First-principles data

## Bi2Zr5O13 (P21/c)
r²SCAN results
density: 6.79 g/cm^3
energy relative to the most stable decomposition products: 26 meV per atom
atomisation energy per atom: 6.60 eV atom⁻¹

## tetragonal CaAgTeF (P4/nmm, No. 129)
r²SCAN results
density: 5.87 g/cm^3
energy relative to the most stable decomposition products: 38 meV per atom
atomisation energy per atom: 4.10 eV atom⁻¹

## monoclinic RaSc2O4 (C2/c, No. 15)
r²SCAN results
density: 6.28 g/cm^3
energy relative to the most stable decomposition products: 5 meV per atom
atomisation energy per atom: 6.52 eV atom⁻¹

## monoclinic CuInSe2 (C2/m, No. 12), P2/m order with 50% unlike pairs
PBEsol results
density: 7.112 g/cm^3
average nearest-neighbor distance ⟨dNN⟩: 2.648 Å
experiment: CuInSe2 (chalcopyrite, I-42d): density 5.77 g/cm³

## monoclinic Ag2Au9In (C2/m, No. 12)
r²SCAN results
density: 16.39 g/cm^3
energy relative to the most stable decomposition products: 1 meV per atom
atomisation energy per atom: 3.33 eV atom⁻¹
density of states at the Fermi level: 0.27 per eV per atom

## B2 YAl
r²SCAN results
density: 4.12 g/cm^3
energy relative to the most stable decomposition products: 41 meV per atom
atomisation energy per atom: 4.29 eV atom⁻¹
density of states at the Fermi level: 0.32 per eV per atom
experiment: YAl (Cmcm): density 3.921 g/cm³ (X-ray density)

## melt-quenched amorphous Se63As32In5
r2SCAN+rVV10 results
remark: a learned potential made the glass
density: 4.52 g/cm^3

## Zr35TiNi11BiN12 (Pmm2)
r²SCAN results
density: 7.23 g/cm^3
energy relative to the most stable decomposition products: 28 meV per atom
atomisation energy per atom: 6.27 eV atom⁻¹
density of states at the Fermi level: 0.57 per eV per atom